First-principles data

Cu₄NiF₇ in F4̄3m, No. 216 was studied in PBE+U, where its cell volume V equals 718.6 Å³ and its number of formula units Z equals 4.
B2 NiMn in Pm-3m was studied in MACE-MPA-0 (machine-learned potential), where its cell volume V equals 25.26 Å³ and its number of atoms in the cell equals 2.
Within r2SCAN meta-GGA, La2ScO2 in I4/mmm (remark: doubtful: a missing or small moment may come from starting with too little spin, or none) is found to have a cell volume V (Z = 2) of 277.2 Å³ and a volume per atom of 27.72 Å³.
PdCrCl₆ in C2, No. 5 was studied in r²SCAN+U, where its cell volume V equals 386.7 Å³, its number of formula units Z equals 2 and its volume per atom equals 24.17 Å³.
WSi in Pm3̄m, No. 221 was studied in optB88-vdW, where its cell volume V (2 atoms) equals 28.86 Å³.
Within r²SCAN+rVV10, Au₃O₂(CO₃) in C2/m, No. 12 is found to have a cell volume V (Z = 4) of 513.7 Å³.
Within r²SCAN+D3(BJ), InAsS₃ in Cmc2₁, No. 36 is found to have a cell volume V of 434.6 Å³ and a number of formula units Z of 4.
Within SevenNet-l3i5 (machine-learned potential), stannite Cu₂CoGeSe₄ is found to have a cell volume V of 348.9 Å³, a number of atoms in the cell of 16 and a volume per atom of 21.81 Å³.
ordered Ta₀.₅Nb₀.₅Ge₂ in F222, No. 22 was studied in DFT (PBEsol), where its cell volume V (24 atoms) equals 382.5 Å³.
Within PET-OMat-S+D3(BJ) (machine-learned potential), Ga₄TeSe₂S in P2/m, No. 10 is found to have a cell volume V of 402.8 Å³, a number of formula units Z of 2 and a volume per atom of 25.17 Å³.
AgMgGa₂Ge₂ in P3m1, No. 156 was studied in PET-OMat-S (machine-learned potential), where its cell volume V equals 118.5 Å³ and its number of formula units Z equals 1.
Within r²SCAN+rVV10, C₈H₂O₄F₄·2H₂O in P2₁/c, No. 14 is found to have a cell volume V of 455.0 Å³ and a number of atoms in the cell of 48.
Within PBE0, Li₂ZnHfO₄ in I4̄m2, No. 119 is found to have a cell volume V of 159.0 Å³ and a number of atoms in the cell of 16.
Within HSEsol, Ru₂FePd₅ in I4/mmm, No. 139 (remark: not the ground state; doubtful) is found to have a cell volume V (16 atoms) of 227.3 Å³.
Sc₃Hf₂N₅ in C2/m, No. 12 was studied in r2SCAN meta-GGA, where its cell volume V equals 228.6 Å³, its number of atoms in the cell equals 20 and its volume per atom equals 11.43 Å³.
Mg₂Sc₂Zr in Fmmm, No. 69 was studied in DFT (PBEsol), where its cell volume V (Z = 4) equals 455.4 Å³.
MgZnP in C2/m was studied in PBEsol+D3(BJ), where its cell volume V equals 207.5 Å³ and its number of atoms in the cell equals 12.
Within PET-OMat-S (machine-learned potential), Ga₄As₃N in P4̄3m, No. 215 is found to have a cell volume V (8 atoms) of 161.9 Å³.
Within DFT (PBEsol), Hf3ZrNi4Ga2Sb2 in C2 is found to have a cell volume V (24 atoms) of 417.6 Å³.
Within r2SCAN meta-GGA, alpha-NaVO₃ in C2/c, No. 15 is found to have a cell volume V of 553.6 Å³ and a number of formula units Z of 8.
LaCuAl₆ in P4/mmm, No. 123 was studied in LAK, where its cell volume V equals 156.2 Å³ and its number of formula units Z equals 1.
InSc₃STe₅ in Cm, No. 8 was studied in optB88-vdW, where its cell volume V equals 616.4 Å³ and its number of formula units Z equals 2.
Within r2SCAN meta-GGA, NbCrCN in P3m1 is found to have a cell volume V of 39.20 Å³ and a number of atoms in the cell of 4.
CuC₂NH₂Br in P1̄, No. 2 was studied in PET-MAD-S 1.6+D3(BJ) (machine-learned potential), where its cell volume V (Z = 2) equals 186.9 Å³.
Within DFT (PBEsol), Rh₇AsP₃ in I4/mmm, No. 139 is found to have a cell volume V (Z = 4) of 658.2 Å³ and a volume per atom of 14.96 Å³.
Pb2TiSnO6 in I4mm was studied in DFT (PBEsol), where its cell volume V (20 atoms) equals 258.2 Å³.
Li₃Cr₂VO₆ in C2/m, No. 12 was studied in r²SCAN+U, where its cell volume V equals 211.2 Å³ and its number of formula units Z equals 2.
Within r²SCAN+rVV10, RbAuS in Cmcm, No. 63 is found to have a cell volume V of 345.6 Å³ and a number of atoms in the cell of 12.
Within r2SCAN meta-GGA, LiRhZn₂ in Fm3̄m, No. 225 is found to have a cell volume V of 211.5 Å³ and a number of atoms in the cell of 16.
Within SevenNet-0 (machine-learned potential), rock-salt RbH is found to have a cell volume V (Z = 4) of 225.6 Å³ and a volume per atom of 28.20 Å³.
PtIr in Pmmn was studied in DFT-LDA, where its cell volume V (4 atoms) equals 56.90 Å³.
Th₅ScSi₄ in P4/m, No. 83 was studied in r2SCAN meta-GGA, where its cell volume V equals 249.3 Å³, its number of atoms in the cell equals 10 and its volume per atom equals 24.93 Å³.